DFT results

According to r2SCAN+rVV10 shifted to the HSE06 gap, NdSBr (P21/c) (remark: 4f levels left out) has a threshold energy for direct absorption of 1 per micrometer of 3.56 eV, a calculated excess of the optical onset over the energy gap of 0.06 eV, a threshold energy for direct absorption of 10 per micrometer of 4.21 eV, an α at 589 nm (direct transitions only) of 0.00 per μm and an ideal PCE at 0.5 μm absorber thickness (direct transitions only) of 1.0 %.

According to r2SCAN+rVV10, MgBe2Se3 (Cc) has a mass per unit volume of 3.91 g cm⁻³, a decomposition energy ΔE_d (compound minus competing phases) of 53 meV per atom and a crystal binding energy relative to isolated atoms of 4.01 eV/atom.

At the r2SCAN level, CaZn2Al (Cmcm) shows a heat of formation of -0.29 eV/atom.

According to r2SCAN with spin–orbit coupling, mobile electrons in chalcopyrite lithium selenoindate (I-42d) has a thermopower S with 1e+18 carriers/cm³ at 300 K of -317 μV K⁻¹, a thermopower S with 1e+19 carriers/cm³ at 300 K of -139 μV K⁻¹ and a thermopower S with 1e+20 carriers/cm³ at 300 K of -39 μV K⁻¹.

At the HISS level, Ti4CuNi (P4/mmm) shows a calculated electronic band gap of 0.00 eV.

According to r2SCAN+rVV10, AuScTe2 (P21/c) has an elastic tensor component C44 of 21.6 GPa, an elastic tensor component C55 of 21.1 GPa, an elastic tensor component C66 of 7.0 GPa, an elastic tensor component C15 of -8.5 GPa, an elastic tensor component C25 of -3.9 GPa and an elastic tensor component C35 of -18.0 GPa.

At the r2SCAN+U level, Na2Mn(AsO4)(CO3) (P21/m) shows a calculated min. direct gap of 1.32 eV.

According to r2SCAN, GaSn (Pm-3m) has a DOS(E_F) of 0.49 per eV per atom.

At the MACE-MPA-0 (machine-learned potential) level, Sc2PdAg (Fm-3m) shows a volume per atom of 19.3 Å³/atom.

At the r2SCAN level, WCr (Imma) shows a real part of the relative permittivity at 633 nm of 4.8 and an imaginary dielectric function ε_2(633 nm) of 32.

According to r2SCAN, Pd4Ga3Si (R3) has a resistivity–mean free path product along the worst axis of 19.0 ×10⁻¹⁶ Ω m².

At the r2SCAN+rVV10 level, Ba2BeZrS5 (Cmc21) shows an electron density-of-states effective mass of 0.81 m0, an effective density of states for electrons at T = 300 K of 1.8e+19 cm⁻³, an energy distance from the lowest conduction band to the next of 0.20 eV, a hole effective mass m_h* of 2.0 m0, a DOS effective mass m*_DOS (holes) of 3.0 m0 and a 300 K effective density of valence-band states N_V of 1.3e+20 cm⁻³.

According to r2SCAN with spin–orbit coupling, mobile electrons in Sn3GeTe4 (R3m) (remark: The undoped crystal's own electrons and holes change the coefficient by 10 μV/K or more up to 10¹⁸ per cm³ at 300 K, up to 10¹⁹ at 600 K and up to 10²⁰ at 900 K, and the second set's often at heavier doping and lower temperature too. Those values, of which some even have their sign reversed, hang on the gap, and on giving electrons and holes the same relaxation time. r2SCAN usually makes a gap too narrow. HSE06 gives these bands a gap of 0.17 eV) has a max. power factor/τ (T = 300 K) of 13 ×10¹⁰ W/(m K² s), a max. power factor/τ (T = 600 K) of 51 ×10¹⁰ W/(m K² s) and a max. power factor/τ (T = 900 K) of 110 ×10¹⁰ W/(m K² s).

According to r2SCAN with spin–orbit coupling, Fe6Pd5Au (Immm) has a spin magnetization μ₀M of 1.44 T.

At the r2SCAN+rVV10 level, Cr3Se4 (P-3m1) shows an ε″ (interband, 3 eV) of 7.9 and an ε″ (interband, 5 eV) of 7.8.

According to r2SCAN, AlMo4S8 (R3m) has an average electron effective mass of 11.00 m0.

At the HSE06 level, CuFe3(PO4)4 (Pm) shows a calculated min. direct gap of 1.40 eV.

At the r2SCAN+rVV10 level, ZnSnP2 (Pmc21) shows a volume per atom of 22.4 Å³/atom.

At the B3LYP level, stannite Cu2ZnSiTe4 (I-42m) (+1.5% uniaxial strain along [110], other dimensions held) shows a calculated electronic band gap of 1.17 eV. Experimentally, unstrained Cu2ZnSiTe4 (tetragonal, I-42m) has a band gap of 1.47 eV.

At the r2SCAN+rVV10 level, BaPtSb (P-6m2) shows a shear modulus μ of 25.2 GPa, a Young's modulus of elasticity of 67.3 GPa, a lateral contraction ratio ν of 0.33, a mass per unit volume of 8.57 g cm⁻³, a B of 61.9 GPa and a universal elastic anisotropy index of 0.52.

At the r2SCAN and r2SCAN+rVV10 level, Ag3TaSe2S2 (Cmm2) (remark: signs depend on the cell's orientation) shows an electronic part of the linear electro-optic coefficient r33 of 0.87 pm/V, an electronic part of the linear electro-optic coefficient r51 of -0.66 pm/V, an electronic part of the linear electro-optic coefficient r23 of 0.40 pm/V, an electronic part of the linear electro-optic coefficient r13 of -0.66 pm/V and an electronic part of the linear electro-optic coefficient r42 of 0.41 pm/V.

At the r2SCAN+rVV10 level, Ho2SiI2 (R-3m) (remark: 4f levels left out) shows a distance to the convex hull of 0.0 meV per atom, a mass per unit volume of 6.43 g cm⁻³ and a formation energy per atom including spin-orbit coupling of -1.314 eV/atom.

At the MACE-MPA-0 (machine-learned potential) level, Nb3CrC3 (R3m) shows a volume per atom of 11.6 Å³/atom.

According to r2SCAN, Ba2CuIO6 (I4/mmm) has a calculated electronic band gap of 0.00 eV.